Simulation summary

Formula; Space group; Theory; Theoretical Eg (with SOC) [eV]
monoclinic Pd2Au3Zn4; C2/m, no. 12; r2SCAN; 0.00